DFT results

Q: What does self-consistent phonons (a learned potential corrected by r²SCAN+rVV10, on DFT's structure as the potential relaxed it when warm) give for I2 Sn2 Te1 [R-3m, No. 166] (temperature: 300)?
A: The F_vib(300 K, SCPH, r2SCAN-corrected MLIP) is -86.6 meV atom⁻¹, the lattice vibrational entropy at T = 300 K (SCPH, ML force field corrected to r2SCAN) is 264.5 J/(mol K) and the onset temperature of phonon stability (SCPH, ML potential corrected to r²SCAN) is 0.0 K.

Q: What does PET-OMAD-S (machine-learned potential) give for Ca1 Ge4 Mg7 [P-43m, No. 215]?
A: The directionally averaged linear coefficient of thermal expansion (CTE) at 300 K is 17.56 10⁻⁶/K, the Grüneisen parameter at 300 K is 1.428, the isobaric heat capacity at 300 K is 286.2 J/(mol K) and the S(298.15 K) is 375.6 J/(mol K).